DFT results

Crystal	Space group	Method	Result
C12H10Cl2N6S2Zn	C2/c	r2SCAN+rVV10	electron mass (along b) 2.1 m_e; electron mass (at 9° from [101]) 7.0 m_e; electron mass (at 23° from c) 20 m_e
RbCaFe4As4	P4/mmm	r²SCAN	magnetic moment 0.00 μB per atom